First-principles data

crystal; symmetry; case; functional; remark; result
DyTmO2(OH)2; Pm; -; r²SCAN; -; formation energy -2.92 eV/atom
BiInO3; Pna21, no. 33; -; G₀W₀@r²SCAN (with r²SCAN's spin-orbit coupling added); -; "theoretical least direct gap by G0W0 with spin-orbit coupling 4.09 eV; theoretical excess of the least direct gap over the band gap by G0W0 with spin-orbit coupling 0.07 eV"
I6PtSn(01-15) surface; R-3, no. 148; -; r²SCAN+rVV10; -; surface energy 0.26 J/m2
BaZnOPo; P63mc; -; PET-MAD-S 1.6 (machine-learned potential); -; lowest optical phonon at the zone centre (negative if imaginary) 36.34 cm⁻¹
BaMnSbF; P4/nmm; -; r²SCAN+rVV10; -; sizes of spin moments (with spin-orbit coupling, Mn) 4.17 μB
InSiP3; Pnma; P vacancy, site 8d at 0.1 0.07 0.59, in the growth that favours it most; r²SCAN with HSE06 band edges; -; formation energy with Fermi level in mid gap 2.05 eV
MgSn2Te3; P-3m1; -; BLYP; -; volume 33.5 Å³/atom
Ba3O4P2Se4; P-1, no. 2; -; r²SCAN; -; "rms displacement at 298 K (Ba, a) 0.136 Å; rms displacement at 298 K (Ba, b) 0.148 Å; rms displacement at 298 K (Ba, c) 0.126 Å; rms displacement at 298 K (P, a) 0.102 Å; rms displacement at 298 K (P, b) 0.118 Å; rms displacement at 298 K (P, c) 0.108 Å"
Mo2Nb2W3(0001) surface; R-3m, no. 166; Nb termination above Mo; r²SCAN; -; work function 3.47 eV
CoPtTe4; C2/m, no. 12; -; r²SCAN+rVV10; -; "mean Bader charge (Co) 0.14 e; mean Bader charge (Pt) -0.47 e; mean Bader charge (Te) 0.08 e"
C10H9NO3S; P-1, no. 2; -; r²SCAN+rVV10; -; "electron mass (at 3° from b) 5.3 m_e; electron mass (at 18° from the normal to the bc plane) 45 m_e"
Br2CCaEuN2; Cm, no. 8; -; r²SCAN; -; "quadrupole coupling size (Eu) 76.6 MHz; highest NQR line (Eu) 20.4 MHz; field gradient Vzz (C) -4.21 ×10²¹ V/m²; field gradient's asymmetry (C) 0.05"
Co4Ni4Pt; I4/mmm, no. 139; -; r²SCAN; -; "density of states within about 0.2 eV of the Fermi level 0.832 states/eV per atom; spin polarisation near the Fermi level -66.37 %; largest spin moment on one atom 1.939 μB"
Ge2Hf2NiPt; R3m, no. 160; -; HSE06; -; electron effective mass 0.68 m_e
HfMgSc2; P4/mmm, no. 123; -; r²SCAN; -; "width of hyperbolic range 0.00 eV; mean interband ε2 from 800 to 2500 nm 38"
Cl3CuRb2; Pnma, no. 62; holes; HSE06 with spin–orbit coupling; The holes are so heavy that they may hop rather than move in bands, which the calculation assumes; "Seebeck coefficient at 900 K (doping 1e+18 per cm³) 850 μV/K; Seebeck coefficient at 900 K (doping 1e+19 per cm³) 652 μV/K; Seebeck coefficient at 900 K (doping 1e+20 per cm³) 454 μV/K; Seebeck coefficient at 900 K (doping 1e+21 per cm³) 256 μV/K"
interface between Ag(111) and VSi-terminated V3Si(001); -; -; r²SCAN+rVV10; -; "work of separation 2.66 J/m²; work of adhesion (at most twice the metal's surface energy) 2.48 J/m²; contact angle 0 degrees; spacing 2.28 Å"
BaZn3Ge2; C2/m; -; r²SCAN; -; elastic constant (C46) 2.6 GPa
NbS2Te2W; P3m1, no. 156; -; r²SCAN+rVV10; -; density of states within about 0.2 eV of the Fermi level 0.601 states/eV per atom
AsSb2Te; R-3m, no. 166; -; r²SCAN+rVV10; -; states at the Fermi level 0.63 per eV per atom
FeGe2MnY; F222, no. 22; -; PBEsol; -; "density 7.241 g/cm³; mean distance to the nearest neighbour 2.496 Å; mean distance from Mn to its 4 nearest neighbours 2.364 Å; mean distance from Fe to its 4 nearest neighbours 2.364 Å"
AlO4V; P-1, no. 2; N substituting for O, 2i site, fractional coordinates 0.16, 0.37, 0.67, growth regime where this defect forms most readily; r²SCAN with HSE06 band edges; further charges may be stable; "formation energy with Fermi level at valence band top (charge +3) 2.23 eV; formation energy with Fermi level at valence band top (charge +2) 1.88 eV; formation energy with Fermi level at valence band top (charge +1) 3.04 eV; formation energy with Fermi level at valence band top (charge 0) 4.04 eV; formation energy with Fermi level at valence band top (charge -1) 6.35 eV"
AlCu2GaO7Sr2; Ima2, no. 46; -; r²SCAN; -; "Neel temperature 264 K; mean field temperature 430 K; Curie Weiss temperature -245 K; magnon bandwidth 354 meV; fastest magnon speed 130 km/s"
Cu9GaAl2; P4/mmm; -; r²SCAN; -; "mean Bader basin volume (Cu) 13.1 Å³; mean Bader basin volume (Ga) 12.8 Å³; mean Bader basin volume (Al) 7.2 Å³"
SrZnGa2S5; P1; -; r²SCAN; -; formation energy -1.23 eV/atom
Al in place of Si at the interface of SiO2 on Si(110), abrupt model; -; 1.59×10¹⁴ per cm²; r²SCAN; "an idealized interface; this method failed its lab check"; segregation energy (from the interior of Si) -0.67 eV
Ca2Sb2O7; Imma; interstitial Sb; r²SCAN with HSE06 band edges; further charges may be stable; "transition level above valence band (+5/+3) 1.12 eV; transition level below conduction band (+5/+3) 2.67 eV; transition level above valence band (+3/+2) 2.78 eV; transition level below conduction band (+3/+2) 1.00 eV; transition level above valence band (+2/+1) 3.39 eV; transition level below conduction band (+2/+1) 0.39 eV"
hexagonal Mg(0001)/cubic ZrRu(111); -; -; r²SCAN+rVV10; -; "work of separation 3.22 J/m²; shortest distance across 2.62 Å; contact potential -0.234 eV"
orthorhombic Bi2Nb2O9Sr; -; N substituting for O, crystallographic site 8b, atomic coordinates (0.08, 0.48, 0.2); r²SCAN with HSE06 band edges; further charges may be stable; "transition level above valence band (+3/-1) 1.36 eV; transition level below conduction band (+3/-1) 2.28 eV"
BaLi2Se4Si; I-42m, no. 121; for T = 600 K; r²SCAN+rVV10; -; "lattice thermal conductivity 1.4 W/(m K); isotopically pure lattice thermal conductivity 1.5 W/(m K); lattice thermal conductivity in 100 nm grains 1.2 W/(m K); lattice thermal diffusivity 0.89 mm²/s; isochoric heat capacity 1.63 MJ/(m³ K); heat capacity weighted anharmonic linewidth percent of frequency 7.1"
Ca3Ge5; Cmcm; -; r²SCAN; -; "colour CIELAB (L*) 76; colour CIELAB (a*) 1; colour CIELAB (b*) -6; colour CIELAB (C*) 6"
CrMnNbTa; P4mm, no. 99; -; r²SCAN; -; "plasma frequency 5.48 eV; rms Fermi velocity 6.00 ×10⁵ m/s; resistivity times mean free path 10.4 ×10⁻¹⁶ Ω m²; lowest plasma frequency 5.21 eV; highest plasma frequency 5.61 eV; resistivity times mean free path along best axis 9.92 ×10⁻¹⁶ Ω m²"